First-principles data

DFT (r2SCAN) predicts that Cu2TiSn in P63/mmc has a calculated electronic band gap of 0.0 eV. hybrid DFT (HSE06) predicts that Cs3(CN)2Cl in P-3m1 has a calculated electronic band gap of 6.2 eV. hybrid DFT (HSE06) predicts that Na6IrO6 in R-3 has a calculated electronic band gap of 2.4 eV. HSE03 predicts that the FePd2Ni6(0 1 0) surface in C2/m (film thickness 3.6 Å) has a calculated electronic band gap of 0.0 eV. r2SCAN+rVV10 predicts that C21H15BrO in Cc has a calculated electronic band gap of 2.3 eV. hybrid DFT (HSE06) predicts that K2MgSiO4 in Pca21 has a calculated electronic band gap of 5.9 eV. hybrid DFT (HSE06) gives KLiBe2Sb2 in P-3m1 (with the lattice vectors of KLiBe2As2) a calculated electronic band gap of 0.0 eV. DFT (r2SCAN) gives Na2AgZrF8 in Cmmm a calculated electronic band gap of 1.3 eV. DFT (LDA) gives PdN2F14 in I4/m (+1.5% biaxial strain in the (001) plane) a calculated electronic band gap of 2.2 eV. hybrid DFT (HSE06) gives BiFeCr2O8 in C2/m a calculated electronic band gap of 1.6 eV. hybrid DFT (HSE06) predicts that Pr2Nd3PuN6 in C2/m (remark: 4f levels left out) has a calculated electronic band gap of 0.0 eV. hybrid DFT (HSE06) predicts that CuHgInTe3 in C2221 has a calculated electronic band gap of 0.7 eV. hybrid DFT (HSE06) predicts that Cu2HgIn2Se3S2 in Cm has a calculated electronic band gap of 0.7 eV. hybrid DFT (HSE06) predicts that Li2MnSiO4 (lithium manganese silicate) in Pc has a calculated electronic band gap of 4.8 eV. hybrid DFT (HSE06) gives BaAl2(CN2)4 in P21212 a calculated electronic band gap of 3.8 eV. hybrid DFT (HSE06) predicts that Na3Pa2NbN6 in C2/m has a calculated electronic band gap of 2.3 eV. DFT (r2SCAN) gives ZnCrO4 (zinc chromate) in Cmcm a calculated electronic band gap of 2.2 eV. hybrid DFT (HSE06) predicts that Fr2LiEuBr6 in Fm-3m has a calculated electronic band gap of 1.4 eV. r2SCAN+U predicts that Cs2Mg3MoF12 in C2/m has a calculated electronic band gap of 2.0 eV. r2SCAN0 predicts that 3R-copper aluminum oxide (uniaxial [0001] strain of +1%) has a calculated electronic band gap of 4.4 eV. DFT (r2SCAN) gives Ba2Mg3Sn4 in C2/m a calculated electronic band gap of 0.0 eV. SOGGA gives BaAgSn6 in P4/mmm a calculated electronic band gap of 0.0 eV. hybrid DFT (HSE06) gives KSbTe2 in P4mm a calculated electronic band gap of 0.5 eV. hybrid DFT (HSE06) gives the Pt7AlGe2(1 0 0) surface in I4/mmm (film thickness 7.9 Å) a calculated electronic band gap of 0.0 eV. hybrid DFT (HSE06) gives HfTiCo2Sb2 in Pm a calculated electronic band gap of 1.4 eV. hybrid DFT (HSE06) predicts that Bi3CmO6 in R3 has a calculated electronic band gap of 3.3 eV. DFT (r2SCAN) gives WNi3 in R-3m a calculated electronic band gap of 0.0 eV. hybrid DFT (HSE06) gives C18H24Br4I2S8 in C2/m a calculated electronic band gap of 0.9 eV. GW (G₀W₀@r2SCAN) gives hexagonal barium bromide (uniaxial [1-100] strain of -3%) a calculated electronic band gap of 6.1 eV. hybrid DFT (HSE06) predicts that NbAgCo3Ni in R3m (+1.5% biaxial strain in the (0001) plane) has a calculated electronic band gap of 0.0 eV. DFT (r2SCAN) gives Pd4InSn2Sb in I4/mmm (with the lattice vectors of Au4InSn2Sb) a calculated electronic band gap of 0.0 eV. hybrid DFT (HSE06) gives AcAsO3 in P21/m a calculated electronic band gap of 4.2 eV.